Calculated properties

| Compound | Space group | Method | Energy separation between the spin-up and spin-down valence band maxima [eV] | Opposite-spin conduction band edge above the CBM [eV] |
|---|---|---|---|---|
| Ba4RhIr2O10 | Cmc21, #36 | r2SCAN meta-GGA | 0.06 | 0.37 |
| cesium tetrachlorocuprate | Pnma, #62 | r2SCAN+U+rVV10 | 0.05 | 0.06 |
| Ba2GdNpO6 | Fm-3m, #225 | r2SCAN+U | 1.71 | 0.58 |
| UNp2O6 | Immm, #71 | r2SCAN+U | 2.46 | 0.95 |